Computed values

At the DFT-PBEsol level, CaSe·2H2O (P4mm) (compare: mixture) shows a band gap in PBEsol of 3.09 eV. According to DFT-PBEsol, Hf5Si3 (P63/mcm) (compare: mixture) has a band gap in PBEsol of 0.00 eV. At the DFT-PBEsol level, NiAs-type IrTe (compare: mixture) shows a band gap in PBEsol of 0.00 eV. According to DFT-PBEsol, MgPt (P213) (compare: structure) has a band gap in PBEsol of 0.00 eV. At the DFT-PBEsol level, Lu4Pd3 (I4/mmm) (compare: mixture) shows a band gap in PBEsol of 0.00 eV.